At the MACE-MPA-0 (machine-learned potential) level, rhombohedral BaGdO3 (R-3c) shows a volume of the unit cell (hexagonal axes, Z = 6) of 512.6 Å³.
At the r2SCAN+U level, FrFeSn2O6 (P2/m) shows a volume of the unit cell (20 atoms) of 376.2 Å³.
At the DFT (PBEsol) level, LaTaO4 (I-4m2) shows a volume of the unit cell (12 atoms) of 192.0 Å³.
At the DFT (r2SCAN) level, tetragonal SrCu2As2 (I4/mmm) shows a volume of the unit cell (Z = 2) of 190.1 Å³.
At the HSEsol level, rock-salt SnTe (Fm-3m) shows a volume of the unit cell (Z = 4) of 248.2 Å³.
At the DFT (r2SCAN) level, trigonal Ba3InRu2O9 (P-3m1) shows a volume of the unit cell (Z = 1) of 203.1 Å³.
At the DFT (PBE) level, GaYN2 (R3m) shows a volume of the unit cell (hexagonal axes) of 181.7 Å³ and a number of formula units Z of 3.
According to OFR2, orthorhombic thallium lead iodide (Cmcm) has a volume of the unit cell of 800.8 Å³ and a number of atoms in the cell of 20.